First-principles data

[HSE06 hybrid DFT] Ni₁₆InTi₇O₃₂ [P4̄3m] (remark: the magnetic order is undecided): total spin moment per formula unit = 15.00 μB
[r2SCAN meta-GGA] Gd₃Si₂O₆Cl₅ [C2/m]: total spin moment per formula unit = 0.00 μB
[HSE06 hybrid DFT] HgFeC4N4S4 [I-4] (remark: other calculations of this phase find no net moment): total spin moment per formula unit = 4.00 μB
[r2SCAN+rVV10] NiFe₂S₂ [C2]: total spin moment per formula unit = 0.00 μB